{"formula": "cubic Cs3Bi", "sg": "Fm-3m, #225", "xc": "r²SCAN+rVV10", "mean atomic volume [Å3/atom]": 49}
{"formula": "monoclinic AlGe3N5", "sg": "C2/m, #12", "xc": "DFT (r2SCAN)", "mean atomic volume [Å3/atom]": 13}
{"formula": "HfZrO4", "sg": "P21, #4", "xc": "hybrid DFT (HSE06)", "mean atomic volume [Å3/atom]": 11}
{"formula": "rhombohedral CsScTe2", "sg": "R3m, #160", "xc": "PET-OMat-S+D3(BJ) (machine-learned potential)", "mean atomic volume [Å3/atom]": 35}
{"formula": "monoclinic Pd5Au5Al2", "sg": "C2/m, #12", "xc": "DFT (r2SCAN)", "mean atomic volume [Å3/atom]": 16}
{"formula": "hexagonal Sr6CoRuSi", "sg": "P63/mmc, #194", "xc": "DFT (r2SCAN)", "mean atomic volume [Å3/atom]": 40}
{"formula": "Ba6Si", "sg": "P-3m1", "xc": "DFT (r2SCAN)", "mean atomic volume [Å3/atom]": 61}
{"formula": "orthorhombic AgTe5", "sg": "Cmcm, #63", "xc": "r²SCAN+rVV10", "mean atomic volume [Å3/atom]": 29}
{"formula": "tetragonal Ti3FeCo2", "sg": "P4/mmm, #123", "xc": "DFT (r2SCAN)", "mean atomic volume [Å3/atom]": 13}
{"formula": "rhombohedral AlSbO3", "sg": "R-3, #148", "xc": "r²SCAN+rVV10", "mean atomic volume [Å3/atom]": 14}
{"formula": "monoclinic Pt(SO4)2", "sg": "P21/c, #14", "xc": "r²SCAN+rVV10", "mean atomic volume [Å3/atom]": 13}
{"formula": "GeSi3C4", "sg": "P-4m2", "case": "-1.5% uniaxial strain along [001]", "xc": "GFN1-xTB (tight binding)", "mean atomic volume [Å3/atom]": 11}
{"formula": "tetragonal PtMoO4", "sg": "P4/n, #85", "xc": "r²SCAN+U", "mean atomic volume [Å3/atom]": 16}
{"formula": "trigonal Ta4Ga2CN", "sg": "P-3m1, #164", "xc": "DFT (r2SCAN)", "mean atomic volume [Å3/atom]": 14}
{"formula": "orthorhombic LiLaPaN3", "sg": "Cmcm, #63", "xc": "DFT (r2SCAN)", "mean atomic volume [Å3/atom]": 14}
{"formula": "rhombohedral Ni3Zn3Ge", "sg": "R-3m, #166", "xc": "vdW-DF-C09", "mean atomic volume [Å3/atom]": 13}